DFT results

Zr3ScS4 (Pm-3m) by PBEsol → conventional cell volume 137.1 Å³, number of formula units Z 1
In3GaN4 (P3m1) by r²SCAN → cell volume V 116.7 Å³, number of formula units Z 1
BaRu2In9 (P6/mmm) by r²SCAN → conventional cell volume (12 atoms) 295.3 Å³
Rb2In2(Te4O10)(TeO3)2 (P-1) by AM05 → volume of the conventional unit cell (Z = 1) 466.2 Å³, volume per atom 17.93 Å³
Hf2InP (P63/mmc) by mBEEF → volume of the unit cell (8 atoms) 160.9 Å³
N (P42/mnm) by r2SCAN+D3(BJ) (remark: doubtful: two programs disagree under rVV10) → cell volume V 84.41 Å³, number of atoms in the cell 4, volume per atom 21.10 Å³
Sc2PdZn (Fm-3m) by PBEsol → cell volume (16 atoms) 284.0 Å³
KBaInSb2 (C2/m) by r2SCAN+rVV10 → unit cell volume (20 atoms) 800.2 Å³
SnGe2O6 (Pbcn) by r2SCAN+rVV10 → unit-cell volume (Z = 4) 356.8 Å³, volume per atom 9.910 Å³
Mg2HgCd3S3Te3 (P31m) by vdW-DF-C09 → unit-cell volume (12 atoms) 343.5 Å³
Ba2STe (R-3m) by LDA → unit cell volume (hexagonal axes) 426.1 Å³, number of atoms in the cell 12
NaGaO2 (I-42d) by PBEsol → cell volume V 207.2 Å³, number of atoms in the cell 16
La5ScIn2N2 (I4/mmm) by r²SCAN → conventional cell volume (20 atoms) 511.0 Å³
BaLaIr (P-3m1) by r2SCAN+rVV10 → unit cell volume 230.9 Å³, number of atoms in the cell 6, volume per atom 38.49 Å³
AgNbMoO6 (P-31c) by r²SCAN → volume of the unit cell (Z = 2) 232.6 Å³
LuInO3 (P63cm) by r2SCAN+rVV10 → cell volume V (30 atoms) 402.3 Å³
CePt5 (P6/mmm) by r2SCAN-L → unit cell volume 112.7 Å³, number of atoms in the cell 6
BaLaSb (I4/mmm) by HSEsol → unit cell volume 446.5 Å³, number of atoms in the cell 12
ordered CaHf0.5Zr0.5GeO5 (P-1) by r²SCAN (remark: doubtful: the cells may differ in a second way, such as a distortion that only some of them made, so their differences needn't come from the stated change) → conventional cell volume 211.6 Å³, number of atoms in the cell 16
ordered Mg0.5Zn0.5TiO3 (R3) by PET-OMat-S (machine-learned potential) → volume of the unit cell (hexagonal axes) 318.9 Å³, number of atoms in the cell 30
Ni3Cu3In2 (R-3m) by MACE-MPA-0 (machine-learned potential) → unit cell volume (hexagonal axes, 24 atoms) 329.3 Å³
Ba2InAl (Amm2) by r²SCAN → unit cell volume 622.9 Å³, number of formula units Z 4, volume per atom 38.93 Å³
Ca2MnAs2 (Ibam) by r2SCAN+rVV10 → unit cell volume 474.4 Å³, number of atoms in the cell 20, volume per atom 23.72 Å³
H2HfTeO6 (R-3) by PBE → volume of the conventional unit cell (hexagonal axes, Z = 3) 279.2 Å³, volume per atom 9.306 Å³
Nb4VGe (Amm2) by HSE06 → unit cell volume 198.3 Å³, number of formula units Z 2
Hf2ZrS4Se2 (Cm) by optB88-vdW → volume of the unit cell 424.7 Å³, number of formula units Z 2
fluorite-type Al2Cu by r²SCAN → unit cell volume (Z = 4) 188.6 Å³, volume per atom 15.71 Å³
Ti2Pd2AlSb (I-42d) by r²SCAN → conventional cell volume (Z = 4) 448.3 Å³, volume per atom 18.68 Å³
ordered K0.75Na0.25Pb2 (P3m1) by PET-OMat-S (machine-learned potential) → unit cell volume (12 atoms) 430.2 Å³
NaAg3Te2 (P-3m1) by HSEsol → unit-cell volume 186.8 Å³, number of atoms in the cell 6
Y4CGa2 (I4/mmm) by SevenNet-0 (machine-learned potential) (remark: doubtful: it relaxed to a cell whose proportions differ from the given one's by over 8%) → volume of the unit cell (14 atoms) 351.1 Å³
HfTiPt3 (Cmcm) by r²SCAN → cell volume 333.2 Å³, number of atoms in the cell 20